Computed values

VO2 (space group Pnma) | r2SCAN+U | molar heat capacity at constant volume at 50 K 6.6 J/(mol K) | molar heat capacity at constant volume at 100 K 19.8 J/(mol K) | molar heat capacity at constant volume at 200 K 41.1 J/(mol K) | molar heat capacity at constant volume at 298 K 53.4 J/(mol K) | molar heat capacity at constant volume at 600 K 67.8 J/(mol K) | molar heat capacity at constant volume at 1000 K 72.0 J/(mol K); vs experiment: VO2 (P21/c): heat capacity 14.2 cal/(mol K) (298 K)
olivine-type Al2MgS4 | DFT (r2SCAN) | molar heat capacity at constant volume at 50 K 19.6 J/(mol K) | molar heat capacity at constant volume at 100 K 68.6 J/(mol K) | molar heat capacity at constant volume at 200 K 127.4 J/(mol K) | molar heat capacity at constant volume at 298 K 149.8 J/(mol K) | molar heat capacity at constant volume at 600 K 168.0 J/(mol K) | molar heat capacity at constant volume at 1000 K 172.2 J/(mol K)
Mo2InCuO8 (space group C2/c) | DFT (r2SCAN) | molar heat capacity at constant volume at 50 K 36 J/(mol K) | molar heat capacity at constant volume at 100 K 96 J/(mol K) | molar heat capacity at constant volume at 200 K 181 J/(mol K) | molar heat capacity at constant volume at 298 K 227 J/(mol K) | molar heat capacity at constant volume at 600 K 276 J/(mol K) | molar heat capacity at constant volume at 1000 K 290 J/(mol K)
MgCaSe2 (space group R-3m) | DFT (r2SCAN) | molar heat capacity at constant volume at 50 K 28.4 J/(mol K) | molar heat capacity at constant volume at 100 K 66.0 J/(mol K) | molar heat capacity at constant volume at 200 K 88.8 J/(mol K) | molar heat capacity at constant volume at 298 K 94.8 J/(mol K) | molar heat capacity at constant volume at 600 K 98.4 J/(mol K) | molar heat capacity at constant volume at 1000 K 99.2 J/(mol K)